Simulation summary

crystal; space group; functional; result
RuBaSi; Cmcm; r2SCAN+rVV10; "volume magnetization μ0M 0.020 T; degree of spin polarisation at the Fermi energy 9 %"
In14Pt11Ce6; C2/m; r2SCAN; "volume magnetization μ0M 0.10 T; degree of spin polarisation at the Fermi energy 21 %"
MgNiTi(PO4)3; R3c; r2SCAN+U; "volume magnetization μ0M 0.055 T; degree of spin polarisation at the Fermi energy 100 %"
Pt2PdRh6; P4_2/mnm; r2SCAN; "volume magnetization μ0M 0.062 T; degree of spin polarisation at the Fermi energy 8 %"
MnNiGd2Ca2O8; Cm; r2SCAN+U; volume magnetization μ0M 0.34 T
CuIrCa; Imma; r2SCAN; "volume magnetization μ0M 0.070 T; degree of spin polarisation at the Fermi energy 13 %"
ZnIrRhBa; R3m; r2SCAN; "volume magnetization μ0M 0.066 T; degree of spin polarisation at the Fermi energy -71 %"
Sc2Ba2P2O; I4/mmm; r2SCAN+rVV10; "volume magnetization μ0M 0.045 T; degree of spin polarisation at the Fermi energy -10 %"
CrPb2F7; P2_1/c; r2SCAN+U; volume magnetization μ0M 0.24 T
RhMnBiO6; P4_2nm; r2SCAN+U; "volume magnetization μ0M 0.34 T; degree of spin polarisation at the Fermi energy 100 %"
Rh2MoV3; Cmmm; r2SCAN; "volume magnetization μ0M 0.41 T; degree of spin polarisation at the Fermi energy 77 %"
NbMo3Fe8; P3m1; r2SCAN; "volume magnetization μ0M 1.54 T; degree of spin polarisation at the Fermi energy 3 %"
V2CuTe4; Pm; r2SCAN; "volume magnetization μ0M 0.24 T; degree of spin polarisation at the Fermi energy 41 %"
Rh3Co; P6_3/mmc; r2SCAN; "volume magnetization μ0M 0.85 T; degree of spin polarisation at the Fermi energy -14 %"
Cr4GaGeC2; P-6m2; r2SCAN; "volume magnetization μ0M 0.035 T; degree of spin polarisation at the Fermi energy 44 %"
Li3UNp3S8; R-3m; r2SCAN; volume magnetization μ0M 0.47 T